Computed values

1. Li6NO5I (F-43m): r²SCAN+D3(BJ)-ATM frequency of the lowest Γ-point optical mode (negative values denote imaginary frequencies) 140.3 cm⁻¹, mean clamped-ion dielectric constant 3.037, directionally averaged long-wavelength refractive index 1.743, optical birefringence (extraordinary minus ordinary) 0.000
2. rhombohedral CdHgSeTe (R3m), +3% biaxial strain in the (0001) plane: DFT-LDA frequency of the lowest Γ-point optical mode (negative values denote imaginary frequencies) 20.91 cm⁻¹
3. tetragonal LaNi2In2B (P4/mmm): HSE06 hybrid DFT frequency of the lowest Γ-point optical mode (negative values denote imaginary frequencies) -32.45 cm⁻¹
4. tetragonal CaRu2Ge2 (I4/mmm): HSE06 hybrid DFT frequency of the lowest Γ-point optical mode (negative values denote imaginary frequencies) 146.7 cm⁻¹
5. rhombohedral RbYSTe (R3m): PET-MAD-S 1.6 (machine-learned potential) frequency of the lowest Γ-point optical mode (negative values denote imaginary frequencies) 72.79 cm⁻¹
6. orthorhombic MoPt5 (Cmmm), on the lattice of FePt5: PET-OMat-S (machine-learned potential) frequency of the lowest Γ-point optical mode (negative values denote imaginary frequencies) 97.36 cm⁻¹
7. SiP (R-3m), at 4.5 GPa: optPBE-vdW frequency of the lowest Γ-point optical mode (negative values denote imaginary frequencies) 109.2 cm⁻¹
8. rhombohedral Pb2Ge2STe3 (R3m): r2SCAN meta-GGA frequency of the lowest Γ-point optical mode (negative values denote imaginary frequencies) 26.91 cm⁻¹